Crystal, Symmetry, Functional, Free f ion's effective moment at 300 K [μB]
CeNiGe, P63/mmc, the free ion's multiplets, 2.6
EuZr(BO3)2, R-3c, the free ion's multiplets, 7.9